Computed values

TM gives MnCd$_3$S$_3$Se (P4/mmm) (remark: not the ground state) a magnetic moment of 4.96 μB/formula unit.
r2SCAN predicts that Cu$_3$Zr$_3$Sb$_4$ (I$\bar{4}$3d) (remark: the magnetic order is undecided) has a magnetic moment of 0.27 μB/formula unit.